Computed values

[r²SCAN] In₂Sn₄Bi [Cmmm, no. 65], 119Sn nuclear gamma resonance (NGR) spectrum: average Mössbauer isomer shift (IS) referenced to CaSnO₃ or SnO₂ = 2.87 mm/s
[HSE] TiNi2 [Fd-3m], +0.8% uniaxial strain along [001]: minimum optical phonon frequency ω_min at the Γ point (imaginary modes negative) = -78.83 cm⁻¹
[r²SCAN+rVV10] NaCl-type PaAs (100) on half-Heusler LiAlSi (110): minimum interfacial distance = 2.51 Å, interface dipole barrier = -0.55 eV
[r²SCAN] TaSbO₄ [Pnna, no. 52], (110)-oriented surface, O termination above O, O, Ta and O, from the bulk band edges: surface IP = 7.03 eV